Computed values

compound; space group; theory; electron effective mass [electron masses]
Ga2Te2Se; #9; r2SCAN+rVV10; 0.19